Mn2CoH5 [I4mm] by r2SCAN+rVV10 => total spin moment per formula unit 0.00 μB
Ru<sub>2</sub>InSb<sub>5</sub> [Pc] by r2SCAN+rVV10 => total spin moment per formula unit 0.00 μB
Cr2Co5Ir [I4/mmm] by r2SCAN meta-GGA (remark: doubtful: the cells may be in different spin or electronic states, so their differences needn't come from the stated change; another spin order may be lower) => magnetic moment 11.89 μB per formula unit
Mn2Pd3 [C2/m] by r2SCAN meta-GGA => magnetic moment 0.00 μB/formula unit
NaMoTl2F6 [Fm-3m] by HISS => net moment per formula unit 3.0 μB
Fe2Ru4InGa [P4/mmm] by r2SCAN meta-GGA (remark: another spin order may be lower) => total magnetic moment 6.75 μB per formula unit
CoInNi [P3m1] by DFT (PBEsol) => total magnetic moment 0.00 μB/formula unit
KFeSe<sub>2</sub> [C2/c] by r2SCAN meta-GGA => magnetic moment 0.00 μB per formula unit
CsRb<sub>3</sub>AuCl<sub>3</sub> [Pm-3m] by r2SCAN+rVV10 => magnetic moment 0.00 μB/formula unit
Pu<sub>5</sub>Si<sub>3</sub> [I4/mcm] by DFT-LDA => total magnetic moment per formula unit 26.24 μB
BeZrN<sub>2</sub> [Pnma] by r2SCAN meta-GGA => total magnetic moment per formula unit 0.00 μB
HfAl<sub>8</sub>C<sub>7</sub> [R-3m] by HSE06 hybrid DFT => total magnetization 0.00 μB per formula unit
HgMnF<sub>6</sub> [R-3] by r2SCAN+rVV10 => total magnetic moment per formula unit 3.00 μB
LuCoNiO<sub>4</sub> [R3m] by AM05 (remark: another spin order may be lower) => net magnetic moment 3.73 μB/formula unit
YRu<sub>2</sub>Hg<sub>3</sub> [P6/mmm] by HSE06 hybrid DFT (remark: another spin order may be lower) => total magnetization 2.89 μB per formula unit
Ag<sub>7</sub>(SeO<sub>3</sub>)<sub>4</sub> [P1] by r2SCAN meta-GGA => magnetic moment per formula unit 0.00 μB